Calculations on RbKAgPS4 (#82) with r²SCAN yield a density of 3.06 g/cm³.

Calculations on LiTaMoO6 (#8) with r²SCAN yield a density of 5.66 g/cm³, an energy above competing phases of 90 meV/atom and a cohesive energy of 6.06 eV/atom.

With r²SCAN, we obtain for NaB5C (#99) (no spin) a density of 2.21 g/cm³ and a cohesive energy of 5.85 eV/atom.

Calculations on Re3Pt (P63/mmc) with r²SCAN yield a density of 21.30 g/cm³, a cohesive energy of 7.34 eV/atom and a states at Fermi level of 0.27 per eV per atom.